## C$_{10}$H$_{12}$N$_2$O$_7$ [P1]
r²SCAN+rVV10 results
unit-cell volume (31 atoms): 270.9 Å³

## RbInBr4 [P21/c]
DFT-PBEsol results
unit-cell volume (12 atoms): 410.3 Å³

## lutetium hafnium niobium oxide LuHfNbO$_6$ [P312]
DFT-r2SCAN results
unit-cell volume: 115.0 Å³
number of formula units Z: 1

## Ruddlesden–Popper Ba$_3$Hf$_2$S$_7$ [I4/mmm]
DFT-PBEsol results
unit-cell volume (24 atoms): 613.5 Å³

## tantalum tungsten silicide TaW$_3$Si$_8$ [Immm]
DFT-PBE results
unit-cell volume: 334.2 Å³
number of atoms in the cell: 24

## Ge2Sb2Te5 [Cm]
PET-OMat-S (machine-learned potential) results
unit-cell volume: 581.1 Å³
number of formula units Z: 2

## strontium lanthanum magnesium nitride SrLa$_2$MgN [P4/mmm]
r²SCAN+rVV10 results
unit-cell volume: 142.2 Å³
number of formula units Z: 1
volume per atom: 28.44 Å³

## B2 CoGa [Pm-3m]
DFT (LDA) results
unit-cell volume: 22.23 Å³
number of formula units Z: 1

## manganese vanadium sulfide Mn$_2$VS$_3$ [P6$_3$/mcm]
r²SCAN+rVV10 results
unit-cell volume: 197.5 Å³
number of atoms in the cell: 12

## Ga$_2$BiSbO$_8$ [Cmmm]
DFT-PBEsol results
unit-cell volume (24 atoms): 272.2 Å³

## TbAu2Si2 [I4/mmm]
DFT-r2SCAN results
unit-cell volume: 183.5 Å³
number of formula units Z: 2

## SrV2PdO8 [P-3]
r²SCAN+D3(BJ)-ATM results
unit-cell volume: 157.6 Å³
number of atoms in the cell: 12

## copper bismuth fluoride CuBiF$_4$ [R-3m]
DFT-PBE results
unit-cell volume (hexagonal axes): 267.2 Å³
number of formula units Z: 3
volume per atom: 14.84 Å³

## zirconium nickel arsenide Zr$_2$NiAs [Pmmn]
DFT-r2SCAN results
unit-cell volume: 141.0 Å³
number of formula units Z: 2

## cobalt germanide Co$_5$Ge [Cmme]
DFT-r2SCAN results
unit-cell volume: 272.2 Å³
number of formula units Z: 4

## scandium gallium aluminum oxide Sc$_2$GaAlO$_6$ [R3]
MACE-MPA-0 (machine-learned potential) results
unit-cell volume (hexagonal axes, 30 atoms): 315.2 Å³